First-principles data

SnLi2SiS4 [I-42m] by r²SCANh → total spin moment 0.00 μB per formula unit
Ru3CuO12 [R3c] by DFT-r2SCAN → total magnetic moment 1.00 μB/formula unit
CrTiSe4 [P2/m] by DFT-r2SCAN → net moment per formula unit 2.38 μB
Ni3CoS4 [P-43m] by BEEF-vdW → total spin moment per formula unit 1.56 μB
MnCa2Ge3 [Pnnm] by DFT-PBE → net moment 0.00 μB/formula unit
DyScHg2 [Fm-3m] by DFT-r2SCAN (remark: 4f moments left out) → magnetic moment 0.00 μB per formula unit
Zr2CrWN4 [C2/m] by DFT (LDA) (remark: another spin order may be lower) → total magnetic moment 2.67 μB/formula unit
UO2(OH)2·2H2O [P21/c] by r²SCAN+rVV10 → magnetic moment 0.00 μB/formula unit